PET-OMat-S (machine-learned potential) gives tetragonal magnesium cadmium beryllium telluride MgCd$_{2}$Be$_{2}$Te$_{5}$ (No. 119) (sheared by +1.12% between the [001] and [110] axes) an E$_{strain}$ of 0.257 meV atom⁻¹ and a stress in shear of 0.242 GPa.
GGA-PBEsol predicts that tetragonal rutile SnO$_{2}$ (-3% axial strain in the [001] direction) has an E$_{strain}$ of 11.18 meV atom⁻¹ and a σ$_{uniaxial}$ (tensile > 0) of -9.776 GPa.
SevenNet-l3i5 (machine-learned potential) gives AlBPSb (P3m1) (+1% biaxial strain in the (0001) plane) an E$_{strain}$ of 1.726 meV atom⁻¹ and an average in-plane stress (tensile positive) of 1.373 GPa.
r²SCAN predicts that triclinic intermetallic ReWCr$_{10}$ (No. 2) ((001) biaxial strain, ε = +3%) (remark: doubtful) has an E$_{strain}$ of 33.00 meV atom⁻¹.
TM predicts that rhombohedral cadmium hafnium tin oxide Cd$_{2}$HfSnO$_{6}$ (No. 146) ((0001) biaxial strain, ε = -1.5%) has an E$_{strain}$ of 6.041 meV atom⁻¹ and an average in-plane stress (tensile positive) of -4.851 GPa.
GFN1-xTB (tight binding) predicts that anatase TiO$_{2}$ (No. 141) ((001) biaxial strain, ε = +0.8%) has an E$_{strain}$ of 0.851 meV atom⁻¹ and an average in-plane stress (tensile positive) of 1.644 GPa.
PET-OMAD-S (machine-learned potential) gives chalcopyrite AgAlS$_{2}$ (+2% axial strain in the [001] direction) an E$_{strain}$ of 0.964 meV atom⁻¹ and a σ$_{uniaxial}$ (tensile > 0) of 0.760 GPa.
MACE-MPA-0 (machine-learned potential) predicts that hexagonal intermetallic TaNi$_{5}$ (No. 189) (under uniaxial strain of -4.5% in the [0001] direction, other dimensions fixed) has an E$_{strain}$ of 29.83 meV atom⁻¹ and a σ$_{uniaxial}$ (tensile > 0) of -19.18 GPa.